Calculated properties

W2Co3Be in Cmcm, #63 by DFT-r2SCAN -> net spin moment 0.94 μB/atom
LiBiTc2O6 in R-3 by DFT-r2SCAN -> net spin moment 0.00 μB/atom
HgNbS2 in P-6m2, #187 by DFT-r2SCAN -> net spin moment 0.00 μB/atom
Nd3Gd(BO3)4 in Pm, #6 by DFT-r2SCAN (remark: 4f moments left out; the magnetic order is undecided) -> net spin moment 0.35 μB/atom
Cs2Zn2Te5 in C2/m, #12 by DFT-PBEsol -> net spin moment 0.00 μB/atom
S2Cl2·H2O in P21 by r2SCAN+D4 -> net spin moment 0.00 μB/atom
AgO in Pm-3n by DFT-r2SCAN -> net spin moment 0.00 μB/atom
FeBeB in Cmcm, #63 by DFT-r2SCAN -> net spin moment 0.00 μB/atom